Simulation summary

r²SCAN+rVV10 run on ottemannite Sn2S3 finished: phonon contribution to the Helmholtz free energy (T = 50 K) = 34 meV per atom, phonon contribution to the Helmholtz free energy (T = 100 K) = 30 meV per atom, phonon contribution to the Helmholtz free energy (T = 200 K) = 10 meV per atom, phonon contribution to the Helmholtz free energy (T = 298 K) = -19 meV per atom, phonon contribution to the Helmholtz free energy (T = 600 K) = -151 meV per atom, phonon contribution to the Helmholtz free energy (T = 1000 K) = -386 meV per atom
r²SCAN+rVV10 run on K3BS3 in P21/c finished: phonon contribution to the Helmholtz free energy (T = 50 K) = 42 meV per atom, phonon contribution to the Helmholtz free energy (T = 100 K) = 37 meV per atom, phonon contribution to the Helmholtz free energy (T = 200 K) = 18 meV per atom, phonon contribution to the Helmholtz free energy (T = 298 K) = -12 meV per atom, phonon contribution to the Helmholtz free energy (T = 600 K) = -143 meV per atom, phonon contribution to the Helmholtz free energy (T = 1000 K) = -375 meV per atom
r²SCAN+U run on TlCrP2O7 in P21/c finished: phonon contribution to the Helmholtz free energy (T = 50 K) = 89 meV per atom, phonon contribution to the Helmholtz free energy (T = 100 K) = 87 meV per atom, phonon contribution to the Helmholtz free energy (T = 200 K) = 77 meV per atom, phonon contribution to the Helmholtz free energy (T = 298 K) = 61 meV per atom, phonon contribution to the Helmholtz free energy (T = 600 K) = -20 meV per atom, phonon contribution to the Helmholtz free energy (T = 1000 K) = -179 meV per atom
DFT (r2SCAN) run on LiSr2NH2 in Pnma finished: phonon contribution to the Helmholtz free energy (T = 50 K) = 72 meV per atom, phonon contribution to the Helmholtz free energy (T = 100 K) = 70 meV per atom, phonon contribution to the Helmholtz free energy (T = 200 K) = 60 meV per atom, phonon contribution to the Helmholtz free energy (T = 298 K) = 42 meV per atom, phonon contribution to the Helmholtz free energy (T = 600 K) = -46 meV per atom, phonon contribution to the Helmholtz free energy (T = 1000 K) = -218 meV per atom
DFT (r2SCAN) run on MgMoO4 in Cmcm finished: phonon contribution to the Helmholtz free energy (T = 50 K) = 75 meV per atom, phonon contribution to the Helmholtz free energy (T = 100 K) = 74 meV per atom, phonon contribution to the Helmholtz free energy (T = 200 K) = 66 meV per atom, phonon contribution to the Helmholtz free energy (T = 298 K) = 50 meV per atom, phonon contribution to the Helmholtz free energy (T = 600 K) = -32 meV per atom, phonon contribution to the Helmholtz free energy (T = 1000 K) = -194 meV per atom
DFT (r2SCAN) run on NaBaP3O6N3H3 in C2/m finished: phonon contribution to the Helmholtz free energy (T = 50 K) = 132 meV per atom, phonon contribution to the Helmholtz free energy (T = 100 K) = 130 meV per atom, phonon contribution to the Helmholtz free energy (T = 200 K) = 122 meV per atom, phonon contribution to the Helmholtz free energy (T = 298 K) = 109 meV per atom, phonon contribution to the Helmholtz free energy (T = 600 K) = 39 meV per atom, phonon contribution to the Helmholtz free energy (T = 1000 K) = -99 meV per atom
r²SCAN+rVV10 run on Cu2Al2Te3S in C2 finished: phonon contribution to the Helmholtz free energy (T = 50 K) = 33 meV per atom, phonon contribution to the Helmholtz free energy (T = 100 K) = 28 meV per atom, phonon contribution to the Helmholtz free energy (T = 200 K) = 8 meV per atom, phonon contribution to the Helmholtz free energy (T = 298 K) = -23 meV per atom, phonon contribution to the Helmholtz free energy (T = 600 K) = -160 meV per atom, phonon contribution to the Helmholtz free energy (T = 1000 K) = -401 meV per atom
DFT (r2SCAN) run on tetragonal Na3PS4 in P-421c finished: phonon contribution to the Helmholtz free energy (T = 50 K) = 40 meV per atom, phonon contribution to the Helmholtz free energy (T = 100 K) = 36 meV per atom, phonon contribution to the Helmholtz free energy (T = 200 K) = 18 meV per atom, phonon contribution to the Helmholtz free energy (T = 298 K) = -9 meV per atom, phonon contribution to the Helmholtz free energy (T = 600 K) = -134 meV per atom, phonon contribution to the Helmholtz free energy (T = 1000 K) = -358 meV per atom
DFT (r2SCAN) run on U2SiO8·2H2O in Fddd finished: phonon contribution to the Helmholtz free energy (T = 50 K) = 128 meV per atom, phonon contribution to the Helmholtz free energy (T = 100 K) = 126 meV per atom, phonon contribution to the Helmholtz free energy (T = 200 K) = 116 meV per atom, phonon contribution to the Helmholtz free energy (T = 298 K) = 100 meV per atom, phonon contribution to the Helmholtz free energy (T = 600 K) = 21 meV per atom, phonon contribution to the Helmholtz free energy (T = 1000 K) = -132 meV per atom